Mn2AlCr3S8 (R-3m) / r²SCAN / vib. entropy (50 K): 17 J/(mol K) / vib. entropy (100 K): 78 J/(mol K) / vib. entropy (200 K): 223 J/(mol K) / vib. entropy (298 K): 337 J/(mol K) / vib. entropy (600 K): 566 J/(mol K) / vib. entropy (1000 K): 741 J/(mol K)
Ba2YAg5S6 (C2/m) / r²SCAN / vib. entropy (50 K): 98 J/(mol K) / vib. entropy (100 K): 234 J/(mol K) / vib. entropy (200 K): 430 J/(mol K) / vib. entropy (298 K): 560 J/(mol K) / vib. entropy (600 K): 797 J/(mol K) / vib. entropy (1000 K): 974 J/(mol K)
Rb2IrF6 (P-3m1) / r²SCAN / vib. entropy (50 K): 45.0 J/(mol K) / vib. entropy (100 K): 112.5 J/(mol K) / vib. entropy (200 K): 216.9 J/(mol K) / vib. entropy (298 K): 291.6 J/(mol K) / vib. entropy (600 K): 437.4 J/(mol K) / vib. entropy (1000 K): 549.9 J/(mol K)
β-ZnC2O4 / r²SCAN / vib. entropy (50 K): 9.8 J/(mol K) / vib. entropy (100 K): 32.9 J/(mol K) / vib. entropy (200 K): 77.7 J/(mol K) / vib. entropy (298 K): 114.8 J/(mol K) / vib. entropy (600 K): 200.9 J/(mol K) / vib. entropy (1000 K): 277.2 J/(mol K)
Cr3O4 (I41/amd) / r²SCAN+U / vib. entropy (50 K): 4.9 J/(mol K) / vib. entropy (100 K): 21.0 J/(mol K) / vib. entropy (200 K): 67.2 J/(mol K) / vib. entropy (298 K): 112.0 J/(mol K) / vib. entropy (600 K): 214.9 J/(mol K) / vib. entropy (1000 K): 299.6 J/(mol K)
ordered Cd0.5Zn0.5Te (I-42d) / r²SCAN+rVV10 / vib. entropy (50 K): 17.0 J/(mol K) / vib. entropy (100 K): 39.0 J/(mol K) / vib. entropy (200 K): 69.2 J/(mol K) / vib. entropy (298 K): 88.2 J/(mol K) / vib. entropy (600 K): 122.4 J/(mol K) / vib. entropy (1000 K): 147.8 J/(mol K)
2H-NbSe2 (P63/mmc) / r²SCAN+rVV10 / vib. entropy (50 K): 9.0 J/(mol K) / vib. entropy (100 K): 30.6 J/(mol K) / vib. entropy (200 K): 69.6 J/(mol K) / vib. entropy (298 K): 96.6 J/(mol K) / vib. entropy (600 K): 147.0 J/(mol K) / vib. entropy (1000 K): 184.8 J/(mol K); vs measured: standard entropy 103.5 J/(mol K) (298.15 K)
CoTe6O13 (P-1) / r²SCAN+U / vib. entropy (50 K): 46 J/(mol K) / vib. entropy (100 K): 138 J/(mol K) / vib. entropy (200 K): 318 J/(mol K) / vib. entropy (298 K): 464 J/(mol K) / vib. entropy (600 K): 768 J/(mol K) / vib. entropy (1000 K): 1012 J/(mol K)
PdPt4S8 (R-3m) / r²SCAN / vib. entropy (50 K): 40 J/(mol K) / vib. entropy (100 K): 117 J/(mol K) / vib. entropy (200 K): 264 J/(mol K) / vib. entropy (298 K): 373 J/(mol K) / vib. entropy (600 K): 586 J/(mol K) / vib. entropy (1000 K): 750 J/(mol K)
FeSi-type MnSi / r²SCAN / vib. entropy (50 K): 1.2 J/(mol K) / vib. entropy (100 K): 8.0 J/(mol K) / vib. entropy (200 K): 27.2 J/(mol K) / vib. entropy (298 K): 43.2 J/(mol K) / vib. entropy (600 K): 75.2 J/(mol K) / vib. entropy (1000 K): 100.2 J/(mol K); vs measured: standard entropy 47.1 J/(mol K) (B20, 298.15 K)
K4CaNp3O12 (Im-3m) / r²SCAN / vib. entropy (50 K): 46 J/(mol K) / vib. entropy (100 K): 162 J/(mol K) / vib. entropy (200 K): 374 J/(mol K) / vib. entropy (298 K): 532 J/(mol K) / vib. entropy (600 K): 850 J/(mol K) / vib. entropy (1000 K): 1098 J/(mol K)
ordered NiSe0.5S0.5 (Cmm2) / r²SCAN / vib. entropy (50 K): 7.4 J/(mol K) / vib. entropy (100 K): 21.4 J/(mol K) / vib. entropy (200 K): 46.0 J/(mol K) / vib. entropy (298 K): 63.4 J/(mol K) / vib. entropy (600 K): 96.6 J/(mol K) / vib. entropy (1000 K): 121.8 J/(mol K)